* NaSr3RuO6 (R-3c): r²SCAN and HSE06 static k value 14
* Nb2O5 (C2/m), +1% uniaxial strain along [001]: r²SCAN static k value 37 [observed: unstrained Nb2O5 (amorphous): static permittivity = 41.4 (ac value)]
* Bi2MgRuO6 (P21/c): r²SCAN and HSE06 static k value 40
* Be2SeS (P-4m2): r²SCAN static k value 7
* BaSrH3I (C2/m), on the lattice of BaSrH3Br: GGA-PBEsol static k value 10
* Ba2AgN (R3m): GGA-PBEsol (remark: doubtful) static k value 29
* LaYO2Se (P21/m): r²SCAN static k value 16
* Mn3O4 (I41/amd): r²SCAN+U and HSE06 static k value 11